- HfZn2Ga (P4/mmm): PET-OMat-S (machine-learned potential) unit cell volume 65.87 Å³, number of formula units Z 1, volume per atom 16.47 Å³
- Ti11Ta7Sn9C12 (P31m): r²SCAN volume of the conventional unit cell 565.9 Å³, number of formula units Z 1
- Pd2TiIn (Fm-3m): r²SCAN cell volume V 262.2 Å³, number of formula units Z 4, volume per atom 16.39 Å³
- In3P2Sb (P3m1, no. 156): PET-OMAD-S (machine-learned potential) unit-cell volume 169.3 Å³, number of formula units Z 1
- BiBr2F (Cmcm, no. 63): optB86b-vdW unit cell volume (16 atoms) 447.8 Å³
- C16H11ClO (P1, no. 1): rVV10 unit cell volume (29 atoms) 287.2 Å³
- YMn2Co (F-43m, no. 216): r²SCAN cell volume (Z = 4) 276.0 Å³, volume per atom 17.25 Å³
- CaMnO(AsO4) (P212121, no. 19): r2SCAN+U volume of the conventional unit cell (32 atoms) 397.8 Å³, volume per atom 12.43 Å³
- GaZn5 (P-3m1, no. 164): vdW-DF3-opt2 unit cell volume 90.44 Å³, number of atoms in the cell 6, volume per atom 15.07 Å³
- PbSb2O6-type SrSb2O6 (P-31m, no. 162): MS2 unit cell volume (9 atoms) 131.6 Å³, volume per atom 14.62 Å³
- LaB6 (Pm-3m, no. 221): r2SCAN+D3 conventional cell volume 70.84 Å³, number of atoms in the cell 7, volume per atom 10.12 Å³
- KTl4F5 (I4/m, no. 87): r²SCAN unit cell volume (Z = 2) 427.2 Å³
- Hf3Sc3Mn2Ru4 (I4/mmm, no. 139): MACE-MPA-0 (machine-learned potential) conventional cell volume (24 atoms) 402.6 Å³
- Cr2N (P-31m, no. 162): rev-vdW-DF2 cell volume V 85.77 Å³, number of formula units Z 3
- ordered GaTe0.5Se0.5 (P-6m2, no. 187): MACE-MPA-0+D3(BJ) (machine-learned potential) unit cell volume (8 atoms) 213.3 Å³
- GaBAs2 (P-4m2, no. 115): PBEsol volume of the unit cell 71.33 Å³, number of atoms in the cell 4, volume per atom 17.83 Å³
- Sc4ZrFe5 (P4/mmm, no. 123): r²SCAN (remark: doubtful: the cell's symmetry or starting geometry may have kept it from a lower structure) unit cell volume (10 atoms) 170.4 Å³, volume per atom 17.04 Å³
- CuInSSe (I212121, no. 24): CHGNet 0.3.0 (machine-learned potential) volume of the unit cell (Z = 4) 375.7 Å³
- Rb2VI3F (Immm, no. 71): HSEsol unit-cell volume 459.3 Å³, number of formula units Z 2, volume per atom 32.80 Å³
- ZrGeTe4 (Cmc21, no. 36): r2SCAN+D4 volume of the unit cell (24 atoms) 729.1 Å³
- CdTe (P6422, no. 181): r2SCAN+rVV10 volume of the unit cell (6 atoms) 184.9 Å³
- Pt3Mg2In (P4/mmm, no. 123): r2SCAN+D3(BJ)-ATM volume of the unit cell 96.98 Å³, number of formula units Z 1
- NaScO2 (I41/amd): HSE06 volume of the unit cell 180.8 Å³, number of atoms in the cell 16
- CdBr3 (C2, no. 5): PBEsol conventional cell volume (16 atoms) 577.1 Å³